r²SCAN with HSE06 band edges predicts that the WIr3/AlGaN2 (0001) interface (remark: this method failed its lab check) has an electron barrier of 2.33 eV and a hole barrier of 1.85 eV.

r²SCAN with HSE06 band edges predicts that Rh on diamond(111) (remark: this method failed its lab check) has an electron barrier of 4.28 eV and a hole barrier of 1.01 eV.

r²SCAN with HSE06 band edges gives RhTe2 on AlGaN2(0001) (remark: this method failed its lab check) an electron barrier of 1.38 eV and a hole barrier of 2.80 eV.

r²SCAN+rVV10 with HSE06 band edges predicts that olivine-structured BeAl2O4 (100) with a NiAl (110) overlayer has an electron barrier of 4.79 eV.